At the DFT-LDA level, Hg3MgTe4 [P-43m] shows a volume of 33.7 Å³/atom.

According to HSE06 hybrid DFT, Cu_Ga–Sn_Ga in gallium arsenide (GaAs) (remark: at or just beyond a band edge in HSE06) has a transition level above valence band (+1/0) of -0.02 eV and a transition level below conduction band (+1/0) of 1.37 eV.

According to r²SCAN+U, NaMo3O8 [C2/m] has a volume of 15.3 Å³/atom.

At the r²SCAN+rVV10 level, Pd3CrTe8 [C2/m] shows a layer thickness between outermost nuclei of 3.04 Å, a layer spacing in the crystal of 5.34 Å and a shortest contact between layers of 3.35 Å.

According to r²SCAN+rVV10, AsSnSr [P4/nmm] has a nearest neighbours (Sn–As) of 2.55 Å and a nearest neighbours (Sr–As) of 3.12 Å.

At the r2SCAN meta-GGA level, La2NPRu [P4/nmm] shows an absorption of a small sphere in water (400 to 700 nm) of 17 μm²/μm³ and an absorption of a small sphere in water (700 to 1350 nm) of 7.5 μm²/μm³.

According to r²SCAN+rVV10, C15H17N3O [P-1] has an electron mass (at 3° from b) of 1.8 m_e, an electron mass (at 31° from [10−1]) of 21 m_e and an electron mass (at 14° from [1−11]) of 42 m_e.

According to r²SCAN+SOC, Se4SnTe [C2/m] (remark: The undoped crystal's own electrons and holes change the coefficient by 10 μV/K or more up to 10¹⁸ per cm³ at 300 K, up to 10¹⁹ at 600 K and up to 10²⁰ at 900 K, and the second set's often at heavier doping and lower temperature too. Those values, of which some even have their sign reversed, hang on the gap, and on giving electrons and holes the same relaxation time. r2SCAN usually makes a gap too narrow. HSE06 gives these bands a gap of 0.47 eV) has a undoped Seebeck coefficient (third, 300 K) of -63 μV/K, a undoped Seebeck coefficient (third, 600 K) of 5 μV/K and a undoped Seebeck coefficient (third, 900 K) of 33 μV/K.

At the r²SCAN with HSE06 band edges level, the Mn_Ge defect in rutile germanium dioxide (in the growth that favours it most) shows a formation energy with Fermi level at valence band top (charge -1) of 3.20 eV.

According to r2SCAN meta-GGA, La3N5Se2Ta2 [I4/mmm] has a shear modulus of 72.9 GPa, a Young's modulus of 183 GPa, a Poisson ratio of 0.26, a density of 8.22 g/cm³, a hydrostatic bulk modulus of 114 GPa and a universal anisotropy index of 0.82.

At the r2SCAN meta-GGA level, AuSc4Zn3 [P4/mmm] shows a states at the Fermi level of 0.69 per eV per atom.

At the r2SCAN meta-GGA level, Mg2Rh3Ti [P4/mmm] shows a mean interband ε2 from 800 to 2500 nm of 39.